Calculated properties

We ran hybrid DFT (HSE06) on the Al_i defect in glassy O-La (40 at.% La, balance O) (average over sites) (remark: this method missed its lab check; a learned potential made the glass) and found that its vertical defect level above Ev, charge state +1 to +2 is 2.28 eV and its unrelaxed charge transition level, energy below E_CBM, +1 → +2 in the +1 geometry is 2.45 eV.